[r²SCAN+rVV10] C6H4BrNO3 (P21/c): magnitude of e²qQ/h at the Br site = 600 MHz, highest NQR transition frequency for Br = 301 MHz
[r2SCAN] In6AsO12 (R-3): magnitude of e²qQ/h at the As site = 5.56 MHz, highest NQR transition frequency for As = 2.78 MHz